First-principles data

- C15 Bi$_2$Rb: PBE conventional cell volume (24 atoms) 916.7 Å³
- Ba$_2$NaTlI$_6$ in P4/mmm, No. 123: PET-MAD-S 1.6 (machine-learned potential) conventional cell volume (Z = 1) 592.4 Å³, volume per atom 59.24 Å³
- AlGaO$_3$ in R32, No. 155: PBEsol conventional cell volume (hexagonal axes, Z = 6) 274.4 Å³
- K$_2$O$_2$ (potassium peroxide) in Cmce, No. 64: HSE06 conventional cell volume (16 atoms) 305.6 Å³
- WInO$_4$ in P2/c, No. 13: r2SCAN conventional cell volume 144.5 Å³, number of atoms in the cell 12
- AgZnAlTe3 in P1: LDA conventional cell volume (6 atoms) 172.4 Å³
- Pt3Hg5 in Cmmm: r2SCAN conventional cell volume (16 atoms) 301.5 Å³
- SnGa$_4$Zn$_2$ in C2/m, No. 12: r2SCAN conventional cell volume 258.3 Å³, number of formula units Z 2
- PbSe (lead selenide) in I$\bar{4}$3m, No. 217: r2SCAN+rVV10 conventional cell volume 875.9 Å³, number of atoms in the cell 16
- U2FeSb4 in P-4m2: PBE conventional cell volume (Z = 1) 169.7 Å³, volume per atom 24.24 Å³
- Al$_3$NiCoW$_3$ in P$\bar{6}$2c, No. 190: r2SCAN conventional cell volume (Z = 2) 230.2 Å³
- CuSb2 in Pnnm: PBEsol conventional cell volume (Z = 2) 134.8 Å³
- SnAgRhMn in F$\bar{4}$3m, No. 216: LAK conventional cell volume (16 atoms) 282.0 Å³, volume per atom 17.62 Å³
- chalcopyrite copper gallium sulfide in I$\bar{4}$2d, No. 122: r2SCAN conventional cell volume 297.4 Å³, number of formula units Z 4
- LiMg4CoF12 in P21: r2SCAN conventional cell volume 388.8 Å³, number of formula units Z 2, volume per atom 10.80 Å³
- AlGa$_4$Sb$_5$ in R3m, No. 160: PET-MAD-S 1.6+D3(BJ) (machine-learned potential) conventional cell volume (hexagonal axes, 30 atoms) 856.4 Å³
- CsSbF$_6$ (cesium hexafluoroantimonate) in R$\bar{3}$, No. 148: LDA conventional cell volume (hexagonal axes) 383.8 Å³, number of formula units Z 3
- AlB$_2$P$_3$ in P3m1, No. 156: HISS conventional cell volume (6 atoms) 85.12 Å³, volume per atom 14.19 Å³
- Ti$_6$C$_3$N$_2$ in C2/m, No. 12: PBEsol conventional cell volume (22 atoms) 232.2 Å³
- La3S4 in R-3m: optPBE-vdW conventional cell volume (hexagonal axes, Z = 3) 608.1 Å³, volume per atom 28.96 Å³
- Sn$_2$Ag$_5$ in P$\bar{1}$, No. 2: r2SCAN conventional cell volume (7 atoms) 135.9 Å³
- Ga$_3$PAs$_2$ in Imm2, No. 44: PBEsol conventional cell volume 261.1 Å³, number of formula units Z 2
- CdNiYSi$_2$ in I$\bar{4}$m2, No. 119: PBEsol conventional cell volume 167.9 Å³, number of atoms in the cell 10
- Co5Pt3Ni2 in P2/m: LDA conventional cell volume 116.8 Å³, number of formula units Z 1